DFT results

When In(SeO3)Br (Pnma) is calculated with DFT (r2SCAN), the formation energy per atom is -1.13 eV/atom.

We ran DFT (r2SCAN) on cubic ScCu3 (Pm-3n) and found that its formation energy per atom is -0.19 eV/atom.